tetragonal ordered Mg<sub>0.4</sub>Zn<sub>0.6</sub>O in I4/mmm, tetragonal by DFT (PBEsol) => cell volume V (20 atoms) 191.5 Å³
monoclinic cobalt nickel silicide CoNiSi<sub>2</sub> in P2<sub>1</sub>, monoclinic by MACE-MPA-0 (machine-learned potential) => unit cell volume (8 atoms) 87.36 Å³, volume per atom 10.92 Å³
orthorhombic beryllium copper oxide Be<sub>3</sub>CuO<sub>4</sub> in Amm2, orthorhombic by DFT (PBE) => cell volume 135.4 Å³, number of formula units Z 2, volume per atom 8.461 Å³
monoclinic rhodium iridium sulfide Rh<sub>2</sub>IrS<sub>4</sub> in C2/m, monoclinic by r²SCAN+rVV10 => volume of the unit cell 667.0 Å³, number of atoms in the cell 42, volume per atom 15.88 Å³